Computed values

With r2SCAN+U, we obtain for trigonal Cs3VMo2(SO4)6 in P-3, no. 147 (remark: the magnetic order is undecided) a total spin moment of 8.00 μB/formula unit.

With DFT-LDA, we obtain for orthorhombic IrIn2BiO8 in Cmmm, no. 65 (remark: other calculations of this phase find no net moment) a magnetic moment per formula unit of 1.18 μB.

Calculations on orthorhombic ZrFe5Ge in Pmma, no. 51 with DFT (r2SCAN) (remark: the magnetic order is undecided) yield a magnetic moment per formula unit of 12.6 μB.

With DFT (r2SCAN), we obtain for Ti6Mn7H2 in C2/m a magnetic moment of 5.37 μB per formula unit.

Calculations on tetragonal SrMnAl6 in P4/mmm, no. 123 with PBEsol+SOC (remark: another spin order may be lower) yield a magnetic moment of 2.53 μB/formula unit.

Calculations on monoclinic Cs2Lu2Sn3O10 in C2/m, no. 12 with DFT (r2SCAN) yield a total spin moment per formula unit of 0.00 μB.

Calculations on tetragonal CrMn2Ni in P4/mmm, no. 123 with DFT (PBEsol) (remark: doubtful) yield a magnetic moment of 4.21 μB/formula unit.

With optPBE-vdW, we obtain for MnFeNi2 in R3m (remark: doubtful) a magnetic moment per formula unit of 0.38 μB.

Calculations on trigonal CsY2Zr3N6 in P-3m1, no. 164 with r2SCAN+rVV10 yield a total magnetic moment per formula unit of 0.00 μB.

Calculations on cubic ThPb3 in Pm-3m, no. 221 with r2SCAN+rVV10 yield a total spin moment of 0.00 μB per formula unit.

With DFT (PBEsol), we obtain for tetragonal YCu2Si2 in I4/mmm, no. 139 a total spin moment of 0.00 μB per formula unit.

With DFT (r2SCAN), we obtain for rhombohedral Mg2Al3CrS8 in R-3m, no. 166 (remark: the magnetic order is undecided) a total spin moment of 3.00 μB per formula unit.